First-principles data

Q: What does DFT-HSE06 give for HgIn2SnP4 (I-42m) (temperature: 300, grain: 50)?
A: The largest principal value of the lattice thermal conductivity tensor at 300 K (HSE06, phonon BTE) is 8.68 W/(m·K), the κ_L,avg (300 K, isotopically pure, BTE, HSE06) is 8.78 W/(m·K), the fractional four-phonon scattering rate Γ_4/Γ_tot of heat-carrying phonons at 300 K from the HSE06 Boltzmann transport equation (BTE) is 22.3 %, the thermal-conductivity-weighted median phonon mean free path at 300 K from HSE06 BTE calculations is 97.5 nm, the aa component of the lattice thermal conductivity tensor at 300 K (phonon Boltzmann equation, DFT-HSE06) is 8.68 W/(m·K) and the lattice thermal conductivity along the b axis at 300 K from the Boltzmann transport equation with HSE06 is 8.68 W/(m·K).

Q: What does DFT-HSE06 give for rhombohedral ZnSi2Se (R3m) (temperature: 300, grain: 20)?
A: The largest principal value of the lattice thermal conductivity tensor at 300 K (HSE06, phonon BTE) is 24.56 W/(m·K), the κ_L,avg (300 K, isotopically pure, BTE, HSE06) is 23.86 W/(m·K), the fractional four-phonon scattering rate Γ_4/Γ_tot of heat-carrying phonons at 300 K from the HSE06 Boltzmann transport equation (BTE) is 11.1 %, the thermal-conductivity-weighted median phonon mean free path at 300 K from HSE06 BTE calculations is 86.8 nm, the aa component of the lattice thermal conductivity tensor at 300 K (phonon Boltzmann equation, DFT-HSE06) is 24.56 W/(m·K) and the lattice thermal conductivity along the b axis at 300 K from the Boltzmann transport equation with HSE06 is 24.56 W/(m·K).

Q: What does DFT-HSE06 give for CaAs2O6 (P-31m) (temperature: 300)?
A: The largest principal value of the lattice thermal conductivity tensor at 300 K (HSE06, phonon BTE) is 23.18 W/(m·K), the κ_L,avg (300 K, isotopically pure, BTE, HSE06) is 18.14 W/(m·K), the fractional four-phonon scattering rate Γ_4/Γ_tot of heat-carrying phonons at 300 K from the HSE06 Boltzmann transport equation (BTE) is 3.8 %, the thermal-conductivity-weighted median phonon mean free path at 300 K from HSE06 BTE calculations is 39.3 nm, the aa component of the lattice thermal conductivity tensor at 300 K (phonon Boltzmann equation, DFT-HSE06) is 23.18 W/(m·K) and the lattice thermal conductivity along the b axis at 300 K from the Boltzmann transport equation with HSE06 is 23.18 W/(m·K).